* PtCdBi (F-43m): r2SCAN magnetic moment 0.00 μB per formula unit
* La2FeAl3 (No. 166): PBE (remark: another spin order may be lower) magnetic moment 2.17 μB per formula unit
* Na2GeSe2 (No. 11): r2SCAN magnetic moment 0.00 μB per formula unit
* Cs2Co2P2O7 (No. 44): PBE+U magnetic moment 0.00 μB per formula unit
* CdGaSiN3 (No. 9): HSEsol magnetic moment 0.00 μB per formula unit
* BaCaTe4 (No. 125): r2SCAN magnetic moment 0.00 μB per formula unit
* Ba2RhNbO6 (No. 225): HSE06 magnetic moment 0.00 μB per formula unit
* CaY4ON4 (No. 87): r2SCAN magnetic moment 0.00 μB per formula unit